Computed values

With DFT-PBE, we obtain for silica [#122] a unit cell volume of 411.1 Å³ and a number of atoms in the cell of 36.
With r2SCAN+SOC, we obtain for GaNb [#63] a unit cell volume (8 atoms) of 131.8 Å³.
Calculations on BC8 silicon with SCC-DFTB (tight binding) yield a cell volume of 296.3 Å³, a number of atoms in the cell of 16 and a volume per atom of 18.52 Å³.
With DFT-r2SCAN, we obtain for Bi2O2Se [I4/mmm] a volume of the unit cell of 186.5 Å³, a number of atoms in the cell of 10 and a volume per atom of 18.65 Å³.